r2SCAN+rVV10 run on Ni2Si(001) [Pnma]/RuO2(100) [P42/mnm] interface finished: work of separation = 2.94 J/m², shortest distance across = 1.64 Å, contact potential = -0.85 eV
PBEsol run on Nd2Ni7P4 (space group Pmn21) finished: electron phonon coupling lambda = 0.32, three lowest branches share of lambda = 6 %, superconducting temperature without 4f moments = 0.00 K, superconducting temperature anisotropic without 4f moments = 0.00 K, Sommerfeld coefficient with phonon enhancement = 24 mJ/(K² mol of formula units), states of both spins at Fermi level = 0.60 per eV per atom
r2SCAN run on Ca3 Mn3 N5 (space group P-1, no. 2) finished: volume = 13.4 Å³ per atom
r2SCAN run on Ga1 N3 Ra3 (space group Pnma, no. 62) finished: density = 7.46 g/cm³, energy above competing phases = 42 meV/atom, cohesive energy = 3.57 eV/atom
WC run on Al2 Ca1 (space group R-3m, no. 166), on the lattice of CaSn2 finished: density of states within about 0.2 eV of the Fermi level = 1.060 states/eV per atom, mean Fermi velocity = 4.016 10⁵ m/s
r2SCAN+SOC run on Ir4 Sc1 Ti2 V2 Y1 (space group C222, no. 21), -3% biaxial strain in the (001) plane finished: density of states within about 0.2 eV of the Fermi level = 0.610 states/eV per atom
r2SCAN run on Ge2 N2 O1 (space group Imm2, no. 44), at 300 K finished: cubic forces at classical thermal displacements percent of harmonic = 13, four phonon percent of heat carrying phonons scattering = 5, tunnelling percent of conductivity = 0.00
HSE06 run on Ac3GaSi3 (space group Imm2) finished: calculated band gap = 0.00 eV
HSE06 + SOC run on ordered Sr0.5Ca0.5HfO3 (space group Imm2, no. 44), hole-type charge carriers finished: highest power factor over relaxation time (300 K) = 21 ×10¹⁰ W/(m K² s), highest power factor over relaxation time (600 K) = 42 ×10¹⁰ W/(m K² s), highest power factor over relaxation time (900 K) = 51 ×10¹⁰ W/(m K² s)
r2SCAN+rVV10 run on MnThBr (space group P-3m1) finished: energy above hull = 29 meV/atom, cohesive energy = 4.58 eV/atom, density = 7.34 g/cm³, formation energy with spin-orbit coupling = -0.820 eV/atom
r2SCAN run on Eu3 Pd2 Sn2 (space group Pbcm, no. 57) finished: electrons per atom (filled shells, Sn 5s) = 1.3, band centre from the Fermi level (filled shells, Sn 5s) = -7.53 eV, electrons per atom (filled shells, Sn 5p) = 2.9, band centre from the Fermi level (filled shells, Sn 5p) = -2.10 eV
r2SCAN run on Cr1 Si3 Tc4 (space group I4/mcm, no. 140) finished: energy of formation = -0.44 eV per atom
r2SCAN run on As2 Cr1 La2 O2 Pd1 (space group P-4m2, no. 115) finished: density = 6.85 g/cm³
r2SCAN+rVV10 run on HfTe4Cl6 (space group P-1) finished: bulk modulus = 18 GPa
r2SCAN+rVV10 run on Gd(NO3)3·6H2O (space group P-1) finished: nearest neighbours (H–O) = 0.97 Å, nearest neighbours (N–O) = 1.22 Å, nearest neighbours (Gd–O) = 2.34 Å
r2SCAN with hybrid band edges run on a-Nb0.9La0.1O2.4 on a GaN substrate (remark: a learned potential made the glass; this method failed a lab check: barrier for electrons) finished: electron barrier = 0.923 eV